Computed values

PtMgSr in Pnma, orthorhombic | r2SCAN | cell volume: 288.4 Å³ | number of atoms in the cell: 12
Mg2Ge2SbAs2P in C2, monoclinic | MS2 | cell volume: 406.7 Å³ | number of formula units Z: 2
Mo3W4 in I4/mmm, tetragonal | PBEsol | cell volume (Z = 2): 217.4 Å³
SbCO2I3 in P4/mmm | r2SCAN+rVV10 | cell volume (7 atoms): 215.1 Å³
Co2LaYSi2 in P4mm, tetragonal | PET-OMat-S (machine-learned potential) | cell volume (6 atoms): 114.6 Å³
TiHfLaKO6 in F-43m, cubic | r2SCAN | cell volume: 511.5 Å³ | number of formula units Z: 4
In2SbTe5 in I4/mmm | r2SCAN+rVV10 | cell volume: 490.4 Å³ | number of formula units Z: 2
In5Cl3I2 in C2/m, monoclinic | r2SCAN | cell volume: 724.4 Å³ | number of formula units Z: 2
SnMgO2 in Pmmn, orthorhombic | SevenNet-0 (machine-learned potential) | cell volume: 119.5 Å³ | number of atoms in the cell: 8
Ge2As2Te5 in P-3m1, trigonal | rev-vdW-DF2 | cell volume (Z = 1): 248.6 Å³
AlIn4N4As in I-4m2, tetragonal | r2SCAN | cell volume (20 atoms): 328.6 Å³
AuNi2 in P2/c, monoclinic | r2SCAN | cell volume (Z = 24): 933.1 Å³
InB3N4 in Imm2, orthorhombic | PET-MAD-S 1.6+D3(BJ) (machine-learned potential) | cell volume: 187.1 Å³ | number of formula units Z: 2 | volume per atom: 11.69 Å³
CoHfSi in F-43m, cubic | PBEsol | cell volume: 187.0 Å³ | number of formula units Z: 4
dimorphite (tetraarsenic trisulfide) in Pnma, orthorhombic | SevenNet-0+D3(BJ) (machine-learned potential) (remark: doubtful: it relaxed to a cell whose proportions differ from the given one's by over 8%) | cell volume (Z = 4): 677.8 Å³
face-centered cubic nickel | PBE | cell volume (4 atoms): 44.15 Å³
A15 trimolybdenum silicide | PET-OMAD-S (machine-learned potential) | cell volume (Z = 2): 114.8 Å³
Ga2NP in P1 | PET-MAD-S 1.6 (machine-learned potential) | cell volume: 122.7 Å³ | number of atoms in the cell: 8
BaAgF5 in P-1 | SevenNet-l3i5 (machine-learned potential) | cell volume (Z = 2): 243.9 Å³ | volume per atom: 17.42 Å³
Ni2HfSi2 in I4/mmm, tetragonal | PET-OMAD-S (machine-learned potential) | cell volume (10 atoms): 132.6 Å³
GaIn3SbAs3 in Pm, monoclinic | PET-MAD-S 1.6 (machine-learned potential) | cell volume: 230.2 Å³ | number of formula units Z: 1 | volume per atom: 28.78 Å³
mercury(II) iodide in P63/mmc, hexagonal | optB86b-vdW | cell volume (6 atoms): 214.7 Å³
AlMn2BiPbO8 in Cm, monoclinic | r2SCAN+U+rVV10 | cell volume: 325.5 Å³ | number of atoms in the cell: 26 | volume per atom: 12.52 Å³
La5Sb4S in I4/m, tetragonal | r2SCAN | cell volume (20 atoms): 668.0 Å³